compound; symmetry; system; functional; 3rd-order/2nd-order force ratio in percent for thermal displacements with classical statistics; four-phonon scattering as a percentage of all scattering of heat-carrying phonons; coherence contribution to lattice thermal conductivity in percent
full-Heusler Co2GaMn; -; at 600 K; r²SCAN; 20; 21; 3
ordered inverse spinel Mg2MnO4; -; at 600 K; r²SCAN+U; 20; 5; 9
double perovskite MnNd2NiO6; -; at 300 K; r²SCAN+U; 14; 4; 7
TlScTe2; R-3m; at 300 K; r²SCAN+rVV10; 23; 16; 6
As4CsIO6; P6/mmm; at 300 K; r²SCAN+rVV10; 15; 12; 3
GaNO2Zn2; Cmc2_1; at 300 K; r²SCAN; 18; 8; 1
BaMn2Sb2; I4/mmm; at 300 K; r²SCAN+rVV10; 22; 14; 2
Ca3MnO4; C2/m; at 300 K; r²SCAN+U; 15; 15; 9
CaSeO4 (calcium selenate); Cmce; at 600 K; r²SCAN; 21; 20; 27
TlCoPaS3; Cmcm; at 300 K; r²SCAN; 22; 21; 8
Ba2RhTaO6; P63/mmc; at 600 K; r²SCAN; 20; 11; 24
Cu3Ho3Sb4; I-43d; at 300 K; r²SCAN; 18; 4; 9
CdAs2; I4122; at 600 K; r²SCAN+rVV10; 25; 20; 8
A15 Nb3Te; -; at 600 K; r²SCAN; 17; 18; 4
F8GeZn2; C2/m; at 300 K; r²SCAN; 17; 18; 14
Al2BiP; I-42d; at 600 K; r²SCAN+rVV10; 24; 17; 1
CaMgO2 (calcium magnesium oxide); Pmmn; at 300 K; r²SCAN; 13; 23; 9
CaMn(BO3)2; R-3; at 300 K; r²SCAN+U; 13; 4; 2
MgGa2SnAs4; I-42m; at 600 K; r²SCAN+rVV10; 25; 18; 2
Ca2CrNbO6; P2_1/c; at 600 K; r²SCAN+U; 20; 13; 22
As2Ca2Sr; P-3m1; at 300 K; r²SCAN+rVV10; 18; 9; 2
α-terbium(III) sulfide; -; at 300 K; r²SCAN; 15; 5; 6
PbFCl-type samarium oxychloride; -; at 300 K; r²SCAN; 14; 9; 3
AcSI; R-3m; at 300 K; r²SCAN+rVV10; 19; 10; 1